First-principles data

tetragonal CaPdF4 (I4/mcm)
functional: r²SCAN
highest mode slope: 6.0 cm-1/GPa
highest mode Gruneisen parameter: 0.98
least Gruneisen parameter of modes from 50 cm-1: -0.4
bulk modulus: 85 GPa

monoclinic Rb3DyHo2S6 (C2/m)
functional: r²SCAN+rVV10
electron mass (along a): 0.48 m_e
electron mass (along b): 0.48 m_e
electron mass (normal to the ab plane): 0.66 m_e

monoclinic NaCaMn2(HPO4)2(PO4) (C2/c)
functional: r²SCAN+U and HSE06
strongest infrared line: 2597 cm-1
strongest infrared line's intensity: 7399 km/mol
total infrared intensity: 21543 km/mol
highest polar longitudinal frequency: 2711 cm-1

hexagonal Zr2TaB6 (P6/mmm)
functional: r²SCAN
shear modulus: 232 GPa
Young's modulus: 539 GPa

amorphous Si78N17O5 at 2.291 g/cm³
functional: r²SCAN+rVV10
remark: a learned potential made the glass
pressure: -3.1 GPa

trigonal Sr9Sn3O2 (P-3m1), (0001) surface plane, terminated by Sr3Sn over O, Sr3Sn and O, from the bulk band edges
functional: HSE06
surface electron affinity: 3.11 eV

orthorhombic LiCa7Ge3H3 (Pnma), Va(Li), under the most favorable growth conditions for the defect
functional: r²SCAN with HSE06 band edges
remark: further charges may be stable
formation energy with Fermi level in mid gap: 0.37 eV

tetragonal MnTiO4 (I-4m2)
functional: r²SCAN+U
magnetisation: 0.53 T

monoclinic PdSeO3 (P2_1/m)
functional: r²SCAN+rVV10
density: 5.16 g/cm³
energy above competing phases: 5 meV/atom
cohesive energy: 3.84 eV/atom

bcc Mo
functional: PBE
longitudinal speed of sound: 6.45 km/s
transverse speed of sound: 3.43 km/s
Debye temperature: 454 K
experiment: longitudinal speed of sound 6250 m/s, or 6.25 km/s (298 K), transverse speed of sound 3505 m/s (293 K), Debye temperature 380 K (approximate value)

Hf5ZrRu6 (Cmmm)
functional: optB88-vdW
remark: doubtful: it includes the strain energy of another functional's geometry
formation energy: -0.84 eV/atom

orthorhombic Na3Br2Cl (Immm)
functional: r²SCAN+rVV10
electrons per atom (filled shells, Br 4p): 5.7
band centre from the valence band top (filled shells, Br 4p): -0.86 eV
electrons per atom (filled shells, Cl 3p): 5.8
band centre from the valence band top (filled shells, Cl 3p): -1.38 eV

LiGdP2S6 (P-1)
functional: r²SCAN shifted to the HSE06 gap
onset of direct absorption at 1 per μm: 3.36 eV
theoretical onset above band gap: 0.10 eV
onset of direct absorption at 10 per μm: 4.13 eV
direct absorption at 589 nm: 0.00 per μm
efficiency of an ideal solar cell 0.5 μm thick by direct absorption: 1.9 %

monoclinic MgCdCu4P4 (C2/m)
functional: PBEsol
volume: 15.7 Å³/atom

BaRhGa3 (I4mm)
functional: HSE06
density of states within about 0.2 eV of the Fermi level: 0.506 states/eV per atom

monoclinic Ba3PdAl10O20 (C2/m)
functional: r²SCAN
rms displacement at 298 K (Al, a): 0.067 Å
rms displacement at 298 K (Al, b): 0.064 Å
rms displacement at 298 K (Al, c): 0.062 Å
rms displacement at 298 K (O, a): 0.085 Å
rms displacement at 298 K (O, b): 0.079 Å
rms displacement at 298 K (O, c): 0.082 Å

orthorhombic CuAuGa (Ama2)
functional: r²SCAN
electrons per atom (filled shells, Cu 3d): 9.8
band centre from the Fermi level (filled shells, Cu 3d): -2.98 eV
electrons per atom (filled shells, Au 5d): 9.6
band centre from the Fermi level (filled shells, Au 5d): -5.33 eV
electrons per atom (filled shells, Ga 4s): 1.3
band centre from the Fermi level (filled shells, Ga 4s): -6.76 eV

Ag2Ti4O9 (C2/m), O vacancy, site 4i at 0.48 0 0.14
functional: HSE06
transition level above valence band (+2/0): 1.72 eV
transition level below conduction band (+2/0): 1.46 eV
transition level above valence band (0/-1): 2.53 eV
transition level below conduction band (0/-1): 0.64 eV

Hg2Mo5O16 (P2/c)
functional: r²SCAN
formation energy: -1.84 eV/atom

hexagonal Y3Rh2PdSn3 (P-62m)
functional: r²SCAN
states at the Fermi level per eV per atom of its element (Y 4d): 0.41
states at the Fermi level per eV per atom of its element (Rh 4d): 0.40
states at the Fermi level per eV per atom of its element (Pd 4d): 0.096
states at the Fermi level per eV per atom of its element (Sn 5s): 0.016
states at the Fermi level per eV per atom of its element (Sn 5p): 0.32

orthorhombic Y2Cu2Si3 (Cmcm)
functional: r²SCAN
elastic constant (C11): 201 GPa
elastic constant (C12): 53.4 GPa
elastic constant (C13): 74.9 GPa
elastic constant (C22): 239 GPa
elastic constant (C23): 53.5 GPa
elastic constant (C33): 210 GPa

cubic MgRuIrSb (F-43m)
functional: r²SCAN
colour CIELAB (L*): 76
colour CIELAB (a*): -5
colour CIELAB (b*): 7
colour CIELAB (C*): 9

orthorhombic Hf2TiO6 (Pbcn)
functional: r²SCAN, of the electrons alone, at long wavelengths
birefringence: 0.093
refractive index: 2.255

orthorhombic CsZnAuS2 (Cmme)
functional: r²SCAN+rVV10
quadrupole coupling size (Zn): 5.45 MHz
highest NQR line (Zn): 1.49 MHz
field gradient Vzz (S): 5.79 ×10²¹ V/m²
field gradient's asymmetry (S): 0.08
quadrupole coupling size (S): 9.72 MHz
highest NQR line (S): 4.86 MHz

tetragonal CsRb2ReO4 (P-42_1m)
functional: r²SCAN
formation energy: -1.81 eV/atom

hexagonal Pr5Sn3 (P6_3/mcm)
functional: r²SCAN
mean Bader basin volume (Pr): 27.2 Å³
mean Bader basin volume (Sn): 42.3 Å³

tetragonal La2MnIr4Ga3 (P-4m2)
functional: r²SCAN
formation energy: -0.77 eV/atom

orthorhombic SnBr2 (Pnma), tin vacancy migration, ion charge: 2, path: the easiest
functional: r²SCAN+rVV10 on a learned potential's paths
migration barrier: 0.95 eV

GdSbBr6 (C2)
functional: r²SCAN+rVV10
barrier to sliding: 1.06 meV/Å²

Yb3Si5 on diamond(110)
functional: r²SCAN with HSE06 band edges
remark: this method failed its lab check
electron barrier: 4.20 eV
hole barrier: 1.10 eV

SrPtIn (P213)
functional: PET-OMat-S (machine-learned potential)
formation energy: -0.69 eV/atom

rhombohedral Rb4Ac3PuO8 (R-3m)
functional: r²SCAN+U
energy above hull: 8 meV/atom
density: 7.00 g/cm³